DFT results

| formula | symmetry | theory | result |
|---|---|---|---|
| Ni₅Ta | #216 | HSE06 | unit-cell volume (Z = 4) 276.0 Å³; volume per atom 11.50 Å³ |
| Sn2Sb2Te5 | P3m1 | rev-vdW-DF2 | unit-cell volume (Z = 1) 294.9 Å³ |
| Janus SnSSe | P3m1 | PBE+D3(BJ) | unit-cell volume (Z = 1) 72.13 Å³; volume per atom 24.04 Å³ |
| Li2SrNpCl8 | P2/m | r2SCAN+rVV10 | unit-cell volume (Z = 1) 316.0 Å³; volume per atom 26.33 Å³ |